Calculated properties

compound & symmetry & functional & remark & result \\
\hline
orthorhombic UFeS3 & Cmcm & r2SCAN & doubtful: the cell isn't fully relaxed & conventional cell volume 382.8 Å³; number of atoms in the cell 20 \\
Sc3ZnN & R-3c & PET-OMAD-S+D3(BJ) (machine-learned potential) & - & volume of the conventional unit cell (hexagonal axes, Z = 6) 474.4 Å³ \\
TiAl3-type InPd3 & - & PBE & - & cell volume (8 atoms) 131.5 Å³ \\
hexagonal tantalum(III) nitride & P63mc & PET-MAD-S 1.6 (machine-learned potential) & - & conventional cell volume 51.41 Å³; number of formula units Z 2 \\
orthorhombic Ti2TaCo6Al3 & Pmm2 & EAM (force field) & - & unit cell volume 166.7 Å³; number of atoms in the cell 12 \\
RbAuS & Cmcm & r2SCAN+D3(BJ) & - & cell volume V (12 atoms) 347.6 Å³ \\
trigonal YGaBr & P-3m1 & r2SCAN+rVV10 & - & volume of the conventional unit cell 154.3 Å³; number of atoms in the cell 6 \\
tetragonal MgPt15Zn4 & P4/mmm & r2SCAN & - & conventional cell volume 297.0 Å³; number of formula units Z 1 \\